Calculated properties

Crystal & Space group & Method & Remark & Result \\
\hline
ZrCrS$_{2}$ & No. 25 & PBE & not the ground state & unit cell volume 64.34 Å³; number of atoms in the cell 4 \\
CrN$_{2}$ & No. 194 & r2SCAN & - & unit-cell volume 46.68 Å³; number of formula units Z 2 \\
SrAg6O8 & C2/m & r2SCAN & - & conventional cell volume (Z = 2) 449.4 Å³ \\
InCuO & No. 11 & r2SCAN & - & cell volume (Z = 4) 205.4 Å³; volume per atom 17.12 Å³ \\
HfTiW4Au2 & Pmma & r2SCAN & - & cell volume V (16 atoms) 268.3 Å³ \\
Ba3ZnAl4 & Pmmn & r2SCAN & - & volume of the unit cell 503.8 Å³; number of atoms in the cell 16 \\
Zr$_{4}$Nb$_{3}$ & No. 139 & r2SCAN+SOC & - & cell volume V 289.3 Å³; number of formula units Z 2 \\
AgCuCdSnSe4 & I-4 & r2SCAN+rVV10 & - & cell volume 412.5 Å³; number of formula units Z 2; volume per atom 25.78 Å³ \\
EuZn7Ni8(CN)32 & I222 & r2SCAN & - & cell volume (160 atoms) 2734 Å³ \\
Cu$_{2}$GeSe$_{3}$ & No. 43 & PET-OMat-S (machine-learned potential) & - & volume of the unit cell 2140 Å³; number of atoms in the cell 96 \\
Nd$_{4}$Ti$_{4}$O$_{9}$Se$_{5}$ & No. 38 & r2SCAN & - & conventional cell volume 764.3 Å³; number of formula units Z 2 \\
SrAg2S2 & P-3m1 & PBEsol & - & cell volume V (5 atoms) 106.4 Å³ \\
V2Mn3CoSi2 & R3m & MACE-MPA-0 (machine-learned potential) & - & volume of the unit cell (hexagonal axes) 270.4 Å³; number of atoms in the cell 24 \\
BaPbZr$_{2}$O$_{6}$ & No. 123 & revPBE & - & conventional cell volume (10 atoms) 151.5 Å³; volume per atom 15.15 Å³ \\
Cd$_{4}$S$_{3}$Se & No. 8 & PBE & - & volume of the conventional unit cell 432.1 Å³; number of formula units Z 2 \\
MoTeSe & No. 156 & r2SCAN+rVV10 & - & volume of the unit cell (15 atoms) 346.9 Å³ \\
ordered TiIn$_{0.75}$Al$_{0.25}$ & No. 123 & r2SCAN & - & conventional cell volume 146.9 Å³; number of atoms in the cell 8 \\
Si$_{2}$Se$_{3}$S & No. 24 & r2SCAN+rVV10 & - & unit cell volume 1154 Å³; number of formula units Z 8; volume per atom 24.04 Å³ \\
Sn$_{2}$CdS$_{3}$ & No. 139 & r2SCAN+SOC & - & unit cell volume 285.0 Å³; number of atoms in the cell 12 \\
V$_{4}$W$_{3}$ & No. 166 & SG4 & - & unit cell volume (hexagonal axes) 296.6 Å³; number of formula units Z 3 \\
KOsO2(OH)2 & P21 & r2SCAN & - & unit cell volume (16 atoms) 165.4 Å³; volume per atom 10.34 Å³ \\
ordered LiAgSe$_{0.25}$S$_{0.75}$ & No. 8 & PBEsol & - & unit-cell volume (24 atoms) 425.2 Å³ \\
H$_{4}$SnNI$_{3}$ & No. 146 & PBEsol & - & cell volume V (hexagonal axes) 681.5 Å³; number of atoms in the cell 27 \\
ordered AlP$_{0.25}$As$_{0.75}$ & No. 38 & optB88-vdW & - & unit-cell volume 371.7 Å³; number of atoms in the cell 16; volume per atom 23.23 Å³ \\
LiLa$_{2}$TaO$_{6}$ & No. 14 & MACE-MPA-0 (machine-learned potential) & - & unit-cell volume 266.2 Å³; number of atoms in the cell 20 \\
Sr$_{2}$Bi & No. 139 & CHGNet 0.3.0 (machine-learned potential) & - & unit cell volume (12 atoms) 492.0 Å³ \\
SnSiGe2 & I-42d & PET-OMat-S (machine-learned potential) & - & cell volume 408.2 Å³; number of formula units Z 4 \\
CuAgCl$_{2}$ & No. 123 & PBE & - & unit-cell volume 79.98 Å³; number of formula units Z 1 \\
Tl3VSe2S2 & Fmm2 & r2SCAN+rVV10 & - & unit cell volume (Z = 4) 885.4 Å³; volume per atom 27.67 Å³ \\
Ag3Au5Se2S2 & P2/m & r2SCAN+rVV10 & - & cell volume 268.0 Å³; number of formula units Z 1 \\
K$_{7}$Mn$_{2}$O$_{6}$I$_{3}$ & No. 8 & r2SCAN & - & unit cell volume (36 atoms) 1072 Å³ \\
Ge$_{2}$Sb$_{2}$Te$_{5}$ & No. 8 & MACE-MPA-0 (machine-learned potential) & - & conventional cell volume 584.5 Å³; number of formula units Z 2; volume per atom 32.47 Å³ \\